Compound; Symmetry; Functional; Calculated band gap [eV]
FeTi3Te6; R-3; HSE06 hybrid DFT; 0.00
MgCd4O5; I4/mmm; HSE06 hybrid DFT; 1.19